We ran r2SCAN+rVV10 on amorphous Hf59Al34Ti7 oxide (remark: a learned potential made the glass) and found that its harmonic vibrational heat capacity per unit mass at 100 K is 0.131 J/(g K), its harmonic vibrational heat capacity per unit mass at 150 K is 0.203 J/(g K), its harmonic vibrational heat capacity per unit mass at 200 K is 0.263 J/(g K), its harmonic vibrational heat capacity per unit mass at 250 K is 0.310 J/(g K), its harmonic vibrational heat capacity per unit mass at 300 K is 0.345 J/(g K) and its harmonic vibrational heat capacity per unit mass at 400 K is 0.392 J/(g K). When Se0.53Ge0.38In0.09 glass is calculated with r2SCAN+rVV10 (remark: a learned potential made the glass), the harmonic vibrational heat capacity per unit mass at 100 K is 0.225 J/(g K), the harmonic vibrational heat capacity per unit mass at 150 K is 0.265 J/(g K), the harmonic vibrational heat capacity per unit mass at 200 K is 0.284 J/(g K), the harmonic vibrational heat capacity per unit mass at 250 K is 0.293 J/(g K), the harmonic vibrational heat capacity per unit mass at 300 K is 0.299 J/(g K) and the harmonic vibrational heat capacity per unit mass at 400 K is 0.305 J/(g K). When Se0.87Si0.13 glass is calculated with r2SCAN+rVV10 (remark: a learned potential made the glass), the harmonic vibrational heat capacity per unit mass at 500 K is 0.335 J/(g K) and the harmonic vibrational heat capacity per unit mass at 600 K is 0.338 J/(g K). When Bi0.68Pb0.32O1.34 glass is calculated with r2SCAN+rVV10 (remark: a learned potential made the glass; the cells have voids), the harmonic vibrational heat capacity per unit mass at 100 K is 0.129 J/(g K), the harmonic vibrational heat capacity per unit mass at 150 K is 0.165 J/(g K), the harmonic vibrational heat capacity per unit mass at 200 K is 0.190 J/(g K), the harmonic vibrational heat capacity per unit mass at 250 K is 0.207 J/(g K), the harmonic vibrational heat capacity per unit mass at 300 K is 0.218 J/(g K) and the harmonic vibrational heat capacity per unit mass at 400 K is 0.232 J/(g K). When Al0.73Si0.22Ba0.05O1.59 glass is calculated with r2SCAN+rVV10 (remark: a learned potential made the glass), the harmonic vibrational heat capacity per unit mass at 100 K is 0.230 J/(g K), the harmonic vibrational heat capacity per unit mass at 150 K is 0.380 J/(g K), the harmonic vibrational heat capacity per unit mass at 200 K is 0.511 J/(g K), the harmonic vibrational heat capacity per unit mass at 250 K is 0.619 J/(g K), the harmonic vibrational heat capacity per unit mass at 300 K is 0.706 J/(g K) and the harmonic vibrational heat capacity per unit mass at 400 K is 0.830 J/(g K). We ran r2SCAN+rVV10 on Ti0.68Bi0.32O1.84 glass (remark: a learned potential made the glass) and found that its harmonic vibrational heat capacity per unit mass at 100 K is 0.176 J/(g K), its harmonic vibrational heat capacity per unit mass at 150 K is 0.263 J/(g K), its harmonic vibrational heat capacity per unit mass at 200 K is 0.330 J/(g K), its harmonic vibrational heat capacity per unit mass at 250 K is 0.380 J/(g K), its harmonic vibrational heat capacity per unit mass at 300 K is 0.416 J/(g K) and its harmonic vibrational heat capacity per unit mass at 400 K is 0.462 J/(g K). We ran r2SCAN+rVV10 on amorphous Si66Y23P11 oxide (remark: a learned potential made the glass) and found that its harmonic vibrational heat capacity per unit mass at 100 K is 0.243 J/(g K), its harmonic vibrational heat capacity per unit mass at 150 K is 0.371 J/(g K), its harmonic vibrational heat capacity per unit mass at 200 K is 0.474 J/(g K), its harmonic vibrational heat capacity per unit mass at 250 K is 0.559 J/(g K), its harmonic vibrational heat capacity per unit mass at 300 K is 0.629 J/(g K) and its harmonic vibrational heat capacity per unit mass at 400 K is 0.734 J/(g K). We ran r2SCAN+rVV10 on Se0.38Te0.36Ge0.26 glass (remark: a learned potential made the glass) and found that its harmonic vibrational heat capacity per unit mass at 500 K is 0.259 J/(g K) and its harmonic vibrational heat capacity per unit mass at 600 K is 0.260 J/(g K). We ran r2SCAN on non-crystalline Co0.62B0.17Fe0.14Ni0.07 (remark: a learned potential made the glass) and found that its harmonic vibrational heat capacity per unit mass at 500 K is 0.471 J/(g K) and its harmonic vibrational heat capacity per unit mass at 600 K is 0.478 J/(g K). We ran r2SCAN+rVV10 on Si0.5K0.3P0.15Na0.05O1.55 glass (remark: a learned potential made the glass) and found that its harmonic vibrational heat capacity per unit mass at 500 K is 0.920 J/(g K) and its harmonic vibrational heat capacity per unit mass at 600 K is 0.970 J/(g K). We ran r2SCAN+rVV10 on Si0.51Li0.34Ge0.15O1.49 glass (remark: a learned potential made the glass) and found that its harmonic vibrational heat capacity per unit mass at 500 K is 0.988 J/(g K) and its harmonic vibrational heat capacity per unit mass at 600 K is 1.04 J/(g K). When amorphous As16Ge14Se70 is calculated with r2SCAN+rVV10 (remark: a learned potential made the glass), the harmonic vibrational heat capacity per unit mass at 100 K is 0.221 J/(g K), the harmonic vibrational heat capacity per unit mass at 150 K is 0.265 J/(g K), the harmonic vibrational heat capacity per unit mass at 200 K is 0.286 J/(g K), the harmonic vibrational heat capacity per unit mass at 250 K is 0.298 J/(g K), the harmonic vibrational heat capacity per unit mass at 300 K is 0.305 J/(g K) and the harmonic vibrational heat capacity per unit mass at 400 K is 0.312 J/(g K). We ran r2SCAN+rVV10 on ZrSiHfOx glass (Zr:Si:Hf = 69:26:5) (remark: a learned potential made the glass) and found that its harmonic vibrational heat capacity per unit mass at 500 K is 0.582 J/(g K) and its harmonic vibrational heat capacity per unit mass at 600 K is 0.606 J/(g K). When Se0.82Sb0.11S0.07 glass is calculated with r2SCAN+rVV10 (remark: a learned potential made the glass), the harmonic vibrational heat capacity per unit mass at 100 K is 0.226 J/(g K), the harmonic vibrational heat capacity per unit mass at 150 K is 0.262 J/(g K), the harmonic vibrational heat capacity per unit mass at 200 K is 0.281 J/(g K), the harmonic vibrational heat capacity per unit mass at 250 K is 0.290 J/(g K), the harmonic vibrational heat capacity per unit mass at 300 K is 0.296 J/(g K) and the harmonic vibrational heat capacity per unit mass at 400 K is 0.302 J/(g K). We ran r2SCAN+rVV10 on aluminum zirconium oxynitride glass (Al0.94Zr0.06O1.27N0.173) (remark: a learned potential made the glass) and found that its harmonic vibrational heat capacity per unit mass at 100 K is 0.206 J/(g K), its harmonic vibrational heat capacity per unit mass at 150 K is 0.369 J/(g K), its harmonic vibrational heat capacity per unit mass at 200 K is 0.516 J/(g K), its harmonic vibrational heat capacity per unit mass at 250 K is 0.638 J/(g K), its harmonic vibrational heat capacity per unit mass at 300 K is 0.734 J/(g K) and its harmonic vibrational heat capacity per unit mass at 400 K is 0.867 J/(g K). When amorphous Si74Sr26 oxide is calculated with r2SCAN+rVV10 (remark: a learned potential made the glass), the harmonic vibrational heat capacity per unit mass at 100 K is 0.254 J/(g K), the harmonic vibrational heat capacity per unit mass at 150 K is 0.373 J/(g K), the harmonic vibrational heat capacity per unit mass at 200 K is 0.469 J/(g K), the harmonic vibrational heat capacity per unit mass at 250 K is 0.548 J/(g K), the harmonic vibrational heat capacity per unit mass at 300 K is 0.613 J/(g K) and the harmonic vibrational heat capacity per unit mass at 400 K is 0.711 J/(g K). When Na2O-K2O-BaO-Al2O3-P2O5 glass (molar ratio 12.1:13.5:15.9:4.3:54.2) is calculated with r2SCAN+rVV10 (remark: a learned potential made the glass), the harmonic vibrational heat capacity per unit mass at 100 K is 0.309 J/(g K), the harmonic vibrational heat capacity per unit mass at 150 K is 0.429 J/(g K), the harmonic vibrational heat capacity per unit mass at 200 K is 0.524 J/(g K), the harmonic vibrational heat capacity per unit mass at 250 K is 0.599 J/(g K), the harmonic vibrational heat capacity per unit mass at 300 K is 0.661 J/(g K) and the harmonic vibrational heat capacity per unit mass at 400 K is 0.755 J/(g K). We ran r2SCAN on non-crystalline Zr0.56P0.25Ir0.14Si0.05 (remark: a learned potential made the glass) and found that its harmonic vibrational heat capacity per unit mass at 500 K is 0.278 J/(g K) and its harmonic vibrational heat capacity per unit mass at 600 K is 0.280 J/(g K). We ran r2SCAN+rVV10 on Ti0.62Nb0.24Lu0.14O2.05 glass (remark: a learned potential made the glass) and found that its harmonic vibrational heat capacity per unit mass at 500 K is 0.612 J/(g K) and its harmonic vibrational heat capacity per unit mass at 600 K is 0.634 J/(g K). When Se0.39As0.37Ge0.24 glass is calculated with r2SCAN+rVV10 (remark: a learned potential made the glass), the harmonic vibrational heat capacity per unit mass at 100 K is 0.219 J/(g K), the harmonic vibrational heat capacity per unit mass at 150 K is 0.267 J/(g K), the harmonic vibrational heat capacity per unit mass at 200 K is 0.290 J/(g K), the harmonic vibrational heat capacity per unit mass at 250 K is 0.303 J/(g K), the harmonic vibrational heat capacity per unit mass at 300 K is 0.310 J/(g K) and the harmonic vibrational heat capacity per unit mass at 400 K is 0.318 J/(g K). When hafnium silicon oxynitride glass (Hf0.62Si0.38O1.687N0.209) is calculated with r2SCAN+rVV10 (remark: a learned potential made the glass), the harmonic vibrational heat capacity per unit mass at 100 K is 0.132 J/(g K), the harmonic vibrational heat capacity per unit mass at 150 K is 0.199 J/(g K), the harmonic vibrational heat capacity per unit mass at 200 K is 0.253 J/(g K), the harmonic vibrational heat capacity per unit mass at 250 K is 0.296 J/(g K), the harmonic vibrational heat capacity per unit mass at 300 K is 0.330 J/(g K) and the harmonic vibrational heat capacity per unit mass at 400 K is 0.377 J/(g K). When Te0.66Sb0.14Ge0.12Ga0.08 glass is calculated with r2SCAN+rVV10 (remark: a learned potential made the glass), the harmonic vibrational heat capacity per unit mass at 500 K is 0.214 J/(g K) and the harmonic vibrational heat capacity per unit mass at 600 K is 0.214 J/(g K). We ran r2SCAN+rVV10 on Hf0.31Zr0.24Mg0.23Al0.22O1.66 glass (remark: a learned potential made the glass) and found that its harmonic vibrational heat capacity per unit mass at 100 K is 0.156 J/(g K), its harmonic vibrational heat capacity per unit mass at 150 K is 0.247 J/(g K), its harmonic vibrational heat capacity per unit mass at 200 K is 0.322 J/(g K), its harmonic vibrational heat capacity per unit mass at 250 K is 0.378 J/(g K), its harmonic vibrational heat capacity per unit mass at 300 K is 0.420 J/(g K) and its harmonic vibrational heat capacity per unit mass at 400 K is 0.474 J/(g K). We ran r2SCAN on Ta0.77N0.23 glass (remark: a learned potential made the glass; some cells are partly ordered) and found that its harmonic vibrational heat capacity per unit mass at 500 K is 0.166 J/(g K) and its harmonic vibrational heat capacity per unit mass at 600 K is 0.169 J/(g K).